DFT results

## monoclinic Na3GaS3 (space group P2_1/c)
r²SCAN results
rms displacement of Na along one axis at 0 K: 7.7 pm
rms displacement of Na along one axis at room temperature: 16.6 pm
rms displacement of S along one axis at 0 K: 6.2 pm
rms displacement of S along one axis at room temperature: 14.4 pm
rms displacement of Ga along one axis at 0 K: 4.6 pm
rms displacement of Ga along one axis at room temperature: 11.9 pm